First-principles data

r2SCAN+rVV10 predicts that monoclinic K3CeSb2Te6 (C2/m, monoclinic) has a d_NN(Sb–Te) of 3.09 Å, a d_NN(Ce–Te) of 3.20 Å and a d_NN(K–Te) of 3.45 Å.
r2SCAN+U gives Sr2UMoO6 (P21/c) a d_NN(Mo–O) of 2.13 Å, a d_NN(U–O) of 2.15 Å and a d_NN(Sr–O) of 2.51 Å.
r2SCAN predicts that tetragonal Ag3F2 (I4/mmm, tetragonal) has a d_NN(Ag–F) of 2.57 Å.
r2SCAN+U+rVV10 predicts that triclinic Tl2MnI5 (P1, triclinic) has a d_NN(Mn–I) of 2.68 Å, a first-neighbor distance r(I–I) of 3.28 Å and a d_NN(Tl–I) of 3.35 Å.
r2SCAN+U gives SrPuF5 (C2/c) a d_NN(Pu–F) of 2.36 Å and a d_NN(Sr–F) of 2.51 Å.
r2SCAN gives monoclinic BaHf(AsO4)2 (C2/m, monoclinic) a d_NN(As–O) of 1.66 Å, a d_NN(Hf–O) of 2.03 Å and a d_NN(Ba–O) of 2.79 Å.
r2SCAN+rVV10 gives monoclinic Rb3LaEr2Te6 (C2/m, monoclinic) a d_NN(Er–Te) of 3.08 Å, a d_NN(La–Te) of 3.21 Å and a d_NN(Rb–Te) of 3.55 Å.
r2SCAN+rVV10 gives Sr4TeS3 (R-3m) a d_NN(Sr–S) of 3.04 Å and a d_NN(Sr–Te) of 3.25 Å.